Calculated properties

Calculations on ThTeS (R3m) with the Wannier-Mott model (on r²SCAN's masses and permittivity) yield a Wannier-Mott exciton binding energy of 0.107 eV and an effective Bohr radius of the Mott-Wannier exciton of 7.9 Å.